DFT results

r²SCAN+rVV10 predicts that C12H15NO5 in P21 has an energy above the ground-state hull of 228 meV atom⁻¹, an atomisation energy per atom of 4.76 eV atom⁻¹ and a density of 1.55 g/cm^3.
r²SCAN gives CsSbO(OH)₄ in P-1, triclinic an energy above the ground-state hull of 0.0 meV atom⁻¹, an atomisation energy per atom of 3.84 eV atom⁻¹, a density of 4.08 g/cm^3 and an E_form (SOC) of -1.400 eV atom⁻¹.